Task: estimate the AMSET without the carriers' screening of phonons (r2SCAN's bands fitted to HSE06's, with spin-orbit coupling) result for tetragonal TiCdCu2Te4 (P-42m) (temperature: 600, bands: hse06, carriers: holes, doping: 19).
Answer: Seebeck coefficient with 10¹⁹ holes per cm³ at 600 K by AMSET 384 μV/K